According to DFT (r2SCAN), In$_2$Fe$_4$O$_9$ in #55 has a net moment of 0.00 μB/formula unit.

At the r²SCAN+rVV10 level, NaZrInB in #164 shows a net magnetic moment of 0.00 μB/formula unit.

According to DFT (r2SCAN), TaNbAl$_6$ in #123 has a magnetic moment of 0.00 μB/formula unit.

According to HSEsol, HfZrMo2O8 in C222 (remark: another spin order may be lower) has a magnetic moment per formula unit of 4.00 μB.

At the vdW-DF2 level, MnRh$_2$In$_4$ in #123 shows a magnetic moment of 0.00 μB/formula unit.

According to r²SCAN+U, V$_4$O$_3$F$_9$ in #1 has a total spin moment of 5.00 μB/formula unit.

At the DFT (r2SCAN) level, double perovskite Ba$_2$ScNbO$_6$ shows a net magnetic moment of 0.00 μB/formula unit.

At the DFT (r2SCAN) level, MnAs$_2$O$_6$ in #162 shows a total magnetic moment of 0.00 μB per formula unit.

At the vdW-DF-C09 level, ZrNb2MoS8 in Pmm2 (remark: doubtful: a missing or small moment may come from starting with too little spin, or none) shows a net magnetic moment of 0.00 μB/formula unit.

At the DFT (r2SCAN) level, CsK4Hg3F12 in Im-3 shows a total spin moment of 1.0 μB per formula unit.

According to DFT (r2SCAN), RhGeO2 in R-3m has a total spin moment of 0.00 μB/formula unit.

At the DFT (r2SCAN) level, Cs$_2$Ba$_2$OTe$_2$ in #139 shows a magnetic moment of 0.00 μB per formula unit.

According to hybrid DFT (HSE06), RbCuS in Cmcm has a magnetic moment of 0.00 μB/formula unit.

According to r²SCAN+rVV10, GaAl$_3$O$_6$ in #141 has a total spin moment per formula unit of 0.00 μB.

According to BEEF-vdW, MoInO4 in I41md (remark: another spin order may be lower) has a magnetic moment of 0.99 μB per formula unit.

At the hybrid DFT (HSE06) level, NaBi3O4I2 in Cm shows a total moment μ$_{tot}$ of 0.00 μB per formula unit.